First-principles data

crystal & space group & functional & remark & result & experiment \\
\hline
CGd2Re2Si2 & C2/m & r²SCAN & - & ρ 10.31 g/cm3; ΔE vs. competing phases -41 meV per atom; atomisation energy per atom 6.38 eV atom⁻¹; density of states at the Fermi energy 0.49 per eV per atom & - \\
I3N3Ti2Zr & Pmm2 & GGA-PBE & - & ρ 4.51 g/cm3; ΔE vs. competing phases 42 meV per atom; atomisation energy per atom 5.29 eV atom⁻¹ & - \\
Cu4Pd4Th3 & Immm & GGA-PBEsol & - & ρ 11.29 g/cm3; density of states at the Fermi energy 0.56 per eV per atom & - \\
BC3La2Sc & P4/mmm & r²SCAN & - & ρ 5.32 g/cm3; ΔE vs. competing phases 154 meV per atom; atomisation energy per atom 6.17 eV atom⁻¹; density of states at the Fermi energy 0.176 per eV per atom & - \\
Ga3HfNi4 & Im-3m & r²SCAN & - & ρ 9.94 g/cm3; atomisation energy per atom 4.53 eV atom⁻¹; density of states at the Fermi energy 0.56 per eV per atom & - \\
F9Ni2Rb2 & Pm-3m & r²SCAN+U & - & ρ 3.65 g/cm3; ΔE vs. competing phases 114 meV per atom & - \\
MgH2P2O5 & Fdd2 & GGA-PBE & - & ρ 1.12 g/cm3; atomisation energy per atom 4.68 eV atom⁻¹ & - \\
TbPt3Be2 & P6/mmm & GGA-PBE & - & ρ 13.91 g/cm3; ΔE vs. competing phases -71 meV per atom; density of states at the Fermi energy 0.25 per eV per atom & - \\
ZnAl2GeN4 & Cmc21 & r²SCAN+rVV10 & - & ρ 4.77 g/cm3; ΔE vs. competing phases 18 meV per atom; atomisation energy per atom 5.07 eV atom⁻¹ & - \\
Ba3Hf4O11 & Cmmm & GGA-PBE & - & ρ 8.19 g/cm3; ΔE vs. competing phases 34 meV per atom; atomisation energy per atom 6.96 eV atom⁻¹ & - \\
Fe2O6Rb3 & Pm & r²SCAN+U & - & ρ 3.84 g/cm3; ΔE vs. competing phases 67 meV per atom & - \\
Bi3Sr & Pm-3m & GGA-PBEsol & doubtful & ρ 9.566 g/cm3 & - \\
CrDy2GeO8 & I-4m2 & r²SCAN & - & ρ 6.08 g/cm3; ΔE vs. competing phases -24 meV per atom & - \\
B2Be6Se9 & P31m & r²SCAN & - & ρ 4.43 g/cm3; ΔE vs. competing phases 41 meV per atom; atomisation energy per atom 4.08 eV atom⁻¹ & - \\
PbSe2Sr & P4/mmm & GGA-PBEsol & - & ρ 6.453 g/cm3; mean nearest-neighbour distance 3.075 Å; average distance from Sr to its 6 nearest neighbors 3.077 Å; average distance from Pb to its 6 nearest neighbors 3.077 Å & - \\
AlSi2Yb2 & Immm & r²SCAN & - & ρ 7.05 g/cm3; ΔE vs. competing phases 57 meV per atom; atomisation energy per atom 3.99 eV atom⁻¹; density of states at the Fermi energy 1.02 per eV per atom & - \\
ZrPtAu & Cmcm & r²SCAN+rVV10 & - & ρ 14.98 g/cm3; atomisation energy per atom 6.23 eV atom⁻¹; density of states at the Fermi energy 0.319 per eV per atom & - \\
F6LiU & R-3 & r²SCAN+U & - & ρ 5.28 g/cm3; ΔE vs. competing phases -66 meV per atom & - \\
SrRh2P2 & I4/mmm & r²SCAN & - & ρ 6.39 g/cm3; ΔE vs. competing phases 50 meV per atom; atomisation energy per atom 4.94 eV atom⁻¹; density of states at the Fermi energy 0.58 per eV per atom & - \\
Y2PCl2 & R-3m & rev-vdW-DF2 & - & ρ 3.80 g/cm3; ΔE vs. competing phases -67 meV per atom; density of states at the Fermi energy 0.25 per eV per atom & - \\
Ra2PbO4 & Pbam & r²SCAN & - & ρ 9.00 g/cm3; ΔE vs. competing phases 119 meV per atom; atomisation energy per atom 4.45 eV atom⁻¹ & - \\
wurtzite GaSb & - & r²SCAN+rVV10 & - & ρ 5.59 g/cm3; ΔE vs. competing phases 12 meV per atom; atomisation energy per atom 3.11 eV atom⁻¹ & GaSb (F-43m): density = 5.61 g/cm³ (300 K); GaSb (zincblende, F-43m): cohesive energy = 2.99 eV per atom \\
Na2Tl5Tm & P4/mmm & r²SCAN & - & ρ 9.62 g/cm3; ΔE vs. competing phases 39 meV per atom; density of states at the Fermi energy 0.43 per eV per atom & - \\
Cs2Mg4SiSb2 & I4/mmm & r²SCAN & - & ρ 3.77 g/cm3; ΔE vs. competing phases 28 meV per atom; atomisation energy per atom 2.53 eV atom⁻¹ & - \\
ThZnGa & Immm & r²SCAN+rVV10 & - & ρ 9.31 g/cm3; ΔE vs. competing phases 12 meV per atom; atomisation energy per atom 4.22 eV atom⁻¹; density of states at the Fermi energy 0.58 per eV per atom & - \\
ScMg2 & P-3m1 & GGA-PBE & - & ρ 2.18 g/cm3; ΔE vs. competing phases 35 meV per atom; atomisation energy per atom 2.37 eV atom⁻¹; density of states at the Fermi energy 0.90 per eV per atom & - \\
In3Lu3PdZn2 & P-62m & r²SCAN & - & ρ 9.73 g/cm3; atomisation energy per atom 3.64 eV atom⁻¹; density of states at the Fermi energy 0.42 per eV per atom & - \\
CrF4Na & P2_1/c & r²SCAN+U & - & ρ 3.37 g/cm3; ΔE vs. competing phases -8 meV per atom & - \\
H2KNa & P4/mmm & r²SCAN & - & ρ 1.41 g/cm3; ΔE vs. competing phases 80 meV per atom; atomisation energy per atom 1.86 eV atom⁻¹ & - \\
BaIn3Zn & I4mm & r²SCAN & - & ρ 6.63 g/cm3; ΔE vs. competing phases -3 meV per atom; atomisation energy per atom 2.62 eV atom⁻¹; density of states at the Fermi energy 0.37 per eV per atom & - \\
Co2La & Cmcm & GGA-PBE & - & ρ 8.59 g/cm3; ΔE vs. competing phases 64 meV per atom; atomisation energy per atom 4.77 eV atom⁻¹; density of states at the Fermi energy 0.90 per eV per atom & - \\
Al2AuLi & Fm-3m & r²SCAN & - & ρ 7.19 g/cm3; atomisation energy per atom 3.43 eV atom⁻¹; density of states at the Fermi energy 0.17 per eV per atom & - \\